We ran PBEsol+DMFT on C1 N2 Ti3 (space group #129) and found that its Sommerfeld coefficient γ is 5.598 mJ/(mol K²).
When Cu2 Ni3 (space group #166) (under 8 GPa) is calculated with PBEsol+DMFT, the Sommerfeld coefficient γ is 47.310 mJ/(mol K²).
When ordered Hf₀.₅Ti₀.₅As₀.₅P₀.₅ (space group #186) is calculated with PBEsol+DMFT, the Sommerfeld coefficient γ is 1.676 mJ/(mol K²).
We ran PBEsol+DMFT on C1 V2 (space group #164) (uniaxially strained by -2.4% along [112̄0]) and found that its Sommerfeld coefficient γ is 3.528 mJ/(mol K²). When unstrained VC0.5 (alloy, orthorhombic, Pbcn) is measured, the Sommerfeld coefficient is 2.27 mJ/(mol K²).
We ran PBEsol+DMFT on the (0 0 1) surface of Ag1 Ti1 Zr1 (space group #129) (slab thickness = 9.3 Å) and found that its Sommerfeld coefficient γ is 12.258 mJ/(mol K²).
We ran PBEsol+DMFT on Co1 Ir2 Zr4 (space group #166) and found that its Sommerfeld coefficient γ is 23.611 mJ/(mol K²).
When K1 Te3 V1 (space group #20) is calculated with PBEsol+DMFT, the Sommerfeld coefficient γ is 3.965 mJ/(mol K²).
When Ag1 Rh1 Te4 (space group #10) is calculated with PBEsol+DMFT, the Sommerfeld coefficient γ is 4.992 mJ/(mol K²).
We ran PBEsol+DMFT on the (1 1 1) surface of O1 Sn2 Ti6 (space group #225) (slab thickness = 4.8 Å) and found that its Sommerfeld coefficient γ is 32.256 mJ/(mol K²).
We ran PBEsol+DMFT on Ba1 Co1 La2 (space group #164) and found that its Sommerfeld coefficient γ is 8.664 mJ/(mol K²).
When the (0 0 1) surface of Co1 Ni2 (space group #71) (slab thickness = 11.0 Å) is calculated with PBEsol+DMFT, the Sommerfeld coefficient γ is 81.12 mJ/(mol K²).
We ran PBEsol+DMFT on the (0001) surface of CoPd (space group R-3m) (8.4 Å film) and found that its Sommerfeld coefficient γ is 51.60 mJ/(mol K²).
When Ti2IrSi5 (space group C222) is calculated with PBEsol+DMFT, the Sommerfeld coefficient γ is 12.408 mJ/(mol K²).
When Nb2 Pt1 Zr1 (space group #131) is calculated with PBEsol+DMFT, the Sommerfeld coefficient γ is 6.456 mJ/(mol K²).
When Co1 Ni4 Pt1 (space group #10) is calculated with PBEsol+DMFT, the Sommerfeld coefficient γ is 117.96 mJ/(mol K²).
We ran PBEsol+DMFT on Rh1 Ta5 (space group #123) and found that its Sommerfeld coefficient γ is 12.492 mJ/(mol K²).
When the (100) surface of CoPd2 (space group C2/m) (9.7 Å film) is calculated with PBEsol+DMFT, the Sommerfeld coefficient γ is 97.56 mJ/(mol K²).
We ran PBEsol+DMFT on CoN (space group F-43m) (at 12 GPa) and found that its Sommerfeld coefficient γ is 4.682 mJ/(mol K²).
When Ni1 Sb1 Te1 (space group #198) is calculated with PBEsol+DMFT, the Sommerfeld coefficient γ is 4.206 mJ/(mol K²).
We ran PBEsol+DMFT on a sheet of TiCo2Se3 (space group P21/m) (2 layers) and found that its Sommerfeld coefficient γ is 64.98 mJ/(mol K²).
When B4 La2 Ni4 Rh1 (space group #69) is calculated with PBEsol+DMFT, the Sommerfeld coefficient γ is 16.66 mJ/(mol K²).
We ran PBEsol+DMFT on L12 PtNi3 (space group Pm-3m) (-1% biaxial strain in the (111) plane) and found that its Sommerfeld coefficient γ is 36.188 mJ/(mol K²).
When the (1 0 0) surface of Hf2 Ni2 Sn1 (space group #136) (slab thickness = 3.5 Å) is calculated with PBEsol+DMFT, the Sommerfeld coefficient γ is 16.935 mJ/(mol K²).
We ran PBEsol+DMFT on Co1 Cu1 Rh1 Ti1 (space group #47) and found that its Sommerfeld coefficient γ is 23.152 mJ/(mol K²).
When S4 Te2 V1 W2 (space group #156) is calculated with PBEsol+DMFT, the Sommerfeld coefficient γ is 35.253 mJ/(mol K²).
When Ge2 Nb3 (space group #127) is calculated with PBEsol+DMFT, the Sommerfeld coefficient γ is 8.600 mJ/(mol K²).
We ran PBEsol+DMFT on TaMoGe2Si2 (space group Amm2) and found that its Sommerfeld coefficient γ is 4.116 mJ/(mol K²).
We ran PBEsol+DMFT on Li1 Ni2 P2 (space group #139) (+3% biaxial strain parallel to (001)) and found that its Sommerfeld coefficient γ is 7.300 mJ/(mol K²).
When C3 Si2 V1 (space group #36) (Cmc21-type order, 33% pairs of dissimilar atoms) is calculated with PBEsol+DMFT, the Sommerfeld coefficient γ is 7.458 mJ/(mol K²).
When Nb1 Ni7 (space group #225) is calculated with PBEsol+DMFT, the Sommerfeld coefficient γ is 42.672 mJ/(mol K²).
We ran PBEsol+DMFT on the (1 1 0) surface of C54-TiSi₂ (slab thickness = 4.1 Å) and found that its Sommerfeld coefficient γ is 2.436 mJ/(mol K²).
We ran PBEsol+DMFT on Re8 V1 (space group #139) (lattice fixed to that of VW₈) and found that its Sommerfeld coefficient γ is 23.301 mJ/(mol K²).